Computed values

Crystal & Symmetry & Method & Result \\
\hline
monoclinic Li2La3O(BO3)3 & Cm & r²SCAN & unit-cell volume 469.4 Å³; number of atoms in the cell 36 \\
monoclinic Cs3V7O16 & Cm & r²SCAN+U & unit-cell volume 1000 Å³; number of formula units Z 2 \\
orthorhombic LaNiH4 & Cmcm & r²SCAN & unit-cell volume (24 atoms) 228.0 Å³ \\
monoclinic Sc2BiS & C2/m & HISS+SOC & unit-cell volume (Z = 2) 172.9 Å³ \\